{"compound": "LaTc2P2", "space_group": "I4/mmm", "method": "r²SCAN", "magnetization M [μ_B/atom]": 0.00}
{"compound": "cubic YOF", "space_group": "F-43m", "method": "HSE06", "magnetization M [μ_B/atom]": 0.00}
{"compound": "CsRu(PO4)2", "space_group": "C2/m, No. 12", "method": "r²SCANh", "magnetization M [μ_B/atom]": 0.00}
{"compound": "Hg4Nb3S6", "space_group": "P-62m, No. 189", "method": "r²SCAN", "magnetization M [μ_B/atom]": 0.00}
{"compound": "Zr(SeO3)F2", "space_group": "Pnma, No. 62", "method": "r²SCAN", "magnetization M [μ_B/atom]": 0.00}
{"compound": "Ga4SbAsP2", "space_group": "I-4, No. 82", "method": "HSE06", "magnetization M [μ_B/atom]": 0.00}
{"compound": "BaLa2O4", "space_group": "Fd-3m, No. 227", "method": "r²SCAN", "magnetization M [μ_B/atom]": 0.00}
{"compound": "PaCCl3", "space_group": "P-1, No. 2", "method": "r²SCAN+rVV10", "magnetization M [μ_B/atom]": 0.00}
{"compound": "LaB3O6", "space_group": "C2, No. 5", "method": "r²SCAN", "magnetization M [μ_B/atom]": 0.00}
{"compound": "TlBaAlF6", "space_group": "P4/nmm", "method": "r²SCAN", "magnetization M [μ_B/atom]": 0.00}
{"compound": "BiOF", "space_group": "P3_121, No. 152", "method": "PBE", "magnetization M [μ_B/atom]": 0.00}
{"compound": "Re2BeAlSi2", "space_group": "P4mm, No. 99", "method": "r²SCAN", "magnetization M [μ_B/atom]": 0.13}
{"compound": "CsNa3O2", "space_group": "P-3m1", "method": "r²SCAN+rVV10", "magnetization M [μ_B/atom]": 0.00}
{"compound": "K2OsBr6", "space_group": "P2_1/c, No. 14", "method": "r²SCAN+rVV10", "magnetization M [μ_B/atom]": 0.00}
{"compound": "Hg3HfCl6", "space_group": "C2/m, No. 12", "method": "HSE06+D3", "magnetization M [μ_B/atom]": 0.00}
{"compound": "Na2BiAuO4", "space_group": "P-1, No. 2", "method": "r²SCAN", "magnetization M [μ_B/atom]": 0.00}
{"compound": "Cu2HgZrSe4", "space_group": "I-42m, No. 121", "method": "r²SCAN", "magnetization M [μ_B/atom]": 0.00}
{"compound": "SrGeOSe2", "space_group": "P212121", "method": "r²SCAN", "magnetization M [μ_B/atom]": 0.00}
{"compound": "LuCuAs2", "space_group": "P4/nmm, No. 129", "method": "r²SCAN+rVV10", "magnetization M [μ_B/atom]": 0.00}
{"compound": "ThGeS", "space_group": "I4/mmm, No. 139", "method": "r²SCAN", "magnetization M [μ_B/atom]": 0.00}
{"compound": "Sr2UN3Br", "space_group": "P-6m2, No. 187", "method": "r²SCAN", "magnetization M [μ_B/atom]": 0.00}
{"compound": "Na2NiMnO4", "space_group": "P2/c, No. 13", "method": "r²SCAN+U", "remark": "the magnetic order is undecided", "magnetization M [μ_B/atom]": 0.12}
{"compound": "Na2PdS2", "space_group": "Cmc2_1, No. 36", "method": "r²SCAN", "magnetization M [μ_B/atom]": 0.00}
{"compound": "BaTh2RhIr2", "space_group": "Cmcm, No. 63", "method": "PBE", "magnetization M [μ_B/atom]": 0.00}